According to HSE06 with spin–orbit coupling, electrons in SiB3 [Imma] has a maximum power factor divided by relaxation time at room temperature of 8.2 ×10¹⁰ W/(m K² s), a maximum power factor divided by relaxation time at 600 K of 20 ×10¹⁰ W/(m K² s) and a maximum power factor divided by relaxation time at 900 K of 31 ×10¹⁰ W/(m K² s).
According to HSE06 with spin–orbit coupling, hole carriers in Rb2PtC2 [#164] has a maximum power factor divided by relaxation time at room temperature of 66 ×10¹⁰ W/(m K² s), a maximum power factor divided by relaxation time at 600 K of 92 ×10¹⁰ W/(m K² s) and a maximum power factor divided by relaxation time at 900 K of 110 ×10¹⁰ W/(m K² s).
At the HSE06 with spin–orbit coupling level, hole carriers in LuAuSi [#187] shows a maximum power factor divided by relaxation time at room temperature of 0.0052 ×10¹⁰ W/(m K² s), a maximum power factor divided by relaxation time at 600 K of 0.26 ×10¹⁰ W/(m K² s) and a maximum power factor divided by relaxation time at 900 K of 1.6 ×10¹⁰ W/(m K² s).
According to HSE06 with spin–orbit coupling, hole carriers in lautite (CuAsS) has a maximum power factor divided by relaxation time at room temperature of 9.3 ×10¹⁰ W/(m K² s), a maximum power factor divided by relaxation time at 600 K of 29 ×10¹⁰ W/(m K² s) and a maximum power factor divided by relaxation time at 900 K of 52 ×10¹⁰ W/(m K² s).